DFT results

In experiments on MgAl2O4 (Fd-3m), the refractive index is 1.723 (spinel, at 589 nm, synthetic). r²SCAN0 predicts that MgAl2O4 spinel (remark: of the electrons alone, at long wavelengths) has an optical index n of 1.66 and an optical birefringence of 0.000.
r²SCAN+U, of the electrons alone, at long wavelengths gives Li15Cu9Ti8Ge4O36 (space group P-1) an optical index n of 2.214 and an optical birefringence of 0.238.
r²SCAN+U, of the electrons alone, at long wavelengths predicts that La2ZnNiO6 (space group R-3) has an optical index n of 2.840 and an optical birefringence of 0.030.
r²SCAN, of the electrons alone, at long wavelengths gives In3AlSb4 (space group P-43m) an optical index n of 3.651 and an optical birefringence of 0.000.
BLYP predicts that BiNbO4 (space group Pnna) (remark: of the electrons alone, at long wavelengths) has an optical index n of 2.38 and an optical birefringence of 0.0939.
r²SCAN, of the electrons alone, at long wavelengths predicts that Sr3Be4Si4B4O21 (space group P21) has an optical index n of 1.700 and an optical birefringence of 0.006.
HSE06+D3 gives Ba3MgNb2O9 (space group P-3m1) (remark: of the electrons alone, at long wavelengths) an optical index n of 2.07 and an optical birefringence of 0.0275.